Computed values

CrGeTe4 (Imma) by r2SCAN+rVV10 => number of electrons in occupied 3d states per Cr atom 4.9, occupied Cr 3d band centre relative to EF -1.98 eV, number of electrons in occupied 4s states per Ge atom 1.6, occupied Ge 4s band centre relative to EF -8.43 eV, number of electrons in occupied 4p states per Ge atom 2.4, number of electrons in occupied 5s states per Te atom 1.8
amorphous Al2O3 with a largely disordered RuSr metal gate, interfacial oxygen 7 nm⁻² by r2SCAN with HSE06 band edges (remark: a learned potential made the glass; doubtful) => p-type Schottky barrier 5.177 eV
tetragonal CdIn2GeN4 (I-42m) by PET-MAD-S 1.6+D3(BJ) (machine-learned potential) => lowest ω_opt(Γ) (< 0 if imaginary) 114.9 cm-1, average κL at 300 K 33.79 W m⁻¹ K⁻¹, lattice thermal conductivity κ⊥ (normal to c) at 300 K 35.19 W m⁻¹ K⁻¹, κph ∥ c at 300 K 30.99 W m⁻¹ K⁻¹, lattice thermal conductivity (κxx + κyy + κzz)/3 at 300 K with one isotope per element 35.75 W m⁻¹ K⁻¹
rhombohedral Y2Mn2Cu15 (R-3m) by DFT-r2SCAN => average Bader volume of Y 15.1 Å3, average Bader volume of Mn 12.5 Å3, average Bader volume of Cu 13.7 Å3
orthorhombic Rb2CoCrSe4 (Fddd) by r2SCAN+rVV10 => Se-site Vzz -10.3 ×10²¹ V/m², asymmetry parameter of the electric field gradient at Se 0.04
orthorhombic barium digermanate (BaGe2O5) (Pbam) by DFT-HSE06 => net spin moment 0.0 μ_B/atom
monoclinic Y5SbTe5 (C2/m) by r2SCAN+rVV10 => closest Y–Sb contact distance 3.02 Å, closest Y–Te contact distance 3.02 Å
rhombohedral Na3Ta3WN8 (R-3m) by r2SCAN with spin–orbit coupling => magnitude of the valence-band spin splitting 0.00 meV, coefficient α of the SOC-induced valence-band spin splitting 0.00 eV Å, energy separation of the spin-split conduction bands 0.00 meV, k-linear conduction-band spin-splitting coefficient 0.00 eV Å
NbP2S8 (P-4n2) by r2SCAN with spin–orbit coupling => magnitude of the valence-band spin splitting 0.00 meV, energy separation of the spin-split conduction bands 0.00 meV
C13H11ClN2O2 (P-1) by r2SCAN+rVV10 shifted to the HSE06 gap => index of refraction at 589 nm for light polarized 44° from the c-axis 1.58, refractive index at 589 nm in a direction 36° from the b axis 2.06, refractive index n at 44° from [100] (λ = 589 nm) 2.58
monoclinic AgHg2RhF8 (P2/m) by r2SCAN+rVV10 => splitting of the top two valence bands 0.12 eV
wurtzite-stannite Cu2HgGeS4 (Pmn21) by r2SCAN with spin–orbit coupling (remark: The undoped crystal's own electrons and holes change the coefficient by 10 μV/K or more up to 10¹⁹ per cm³ at 600 K and up to 10²⁰ at 900 K, and the second set's often at heavier doping and lower temperature too. Those values, of which some even have their sign reversed, hang on the gap, and on giving electrons and holes the same relaxation time. r2SCAN usually makes a gap too narrow. HSE06 gives these bands a gap of 1.18 eV) => intrinsic a-axis thermopower at 300 K -407 uV/K, intrinsic a-axis thermopower at 600 K -212 uV/K, intrinsic a-axis thermopower at 900 K -147 uV/K, intrinsic Seebeck coefficient along the b axis at 300 K -517 uV/K, intrinsic Seebeck coefficient along the b axis at 600 K -257 uV/K, intrinsic Seebeck coefficient along the b axis at 900 K -180 uV/K
SrxCa1−xTa2O6 (x = 0.25) (Pnma), random mixed crystal by DFT-HSE06 => calculated bandgap 5.1 eV
cubic ordered Hf0.5Zr0.5Mo (Fm-3m) by SevenNet-0 (machine-learned potential) => lowest ω_opt(Γ) (< 0 if imaginary) 45.91 cm-1
tetragonal Nb5Cr4Ru (P4/mmm) by DFT-r2SCAN => saturation magnetization 0.17 T, degree of spin polarisation at the Fermi energy -54 %
trigonal InGeTe3 (P-31m) by r2SCAN, of the electrons alone, at long wavelengths => optical anisotropy Δn 0.896, refractive index (RI) 3.269